DFT results

r2SCAN+rVV10 gives MgAg2SiSe4 (No. 7) a magnetization M of 0.00 μ_B/atom.

r2SCAN gives a dilute Mn solute in L12 AuCu3 (remark: it replaces Cu; with a chemical potential of -0.03 eV for the replaced atom) a solution energy referenced to the solute's elemental chemical potential of -0.20 eV.

r2SCAN+rVV10 predicts that NaAgCd2Cl6 (C2/c) has a nearest-neighbour bond length d(Cd–Cl) of 2.43 Å, a nearest-neighbour bond length d(Ag–Cl) of 2.67 Å and a nearest-neighbour bond length d(Na–Cl) of 2.75 Å.

r2SCAN predicts that the (130) face of ZnZr4O2 (No. 63) has a work function Φ of 3.51 eV.